Within PBE, orthorhombic ordered Ge0.5Si0.5O2 in Ima2, no. 46 is found to have a cell volume V of 503.1 Å³ and a number of atoms in the cell of 24.

rhombohedral AlIn3AsSb3 in R3m, no. 160 was studied in PET-OMAD-S+D3(BJ) (machine-learned potential), where its cell volume V (hexagonal axes, 24 atoms) equals 728.7 Å³.

orthorhombic ZrTiSi2 in Pmn21, no. 31 was studied in PBEsol, where its cell volume V equals 127.3 Å³ and its number of formula units Z equals 2.

cubic NaCu2 in Fd-3m, no. 227 was studied in r²SCAN, where its cell volume V equals 364.3 Å³, its number of atoms in the cell equals 24 and its volume per atom equals 15.18 Å³.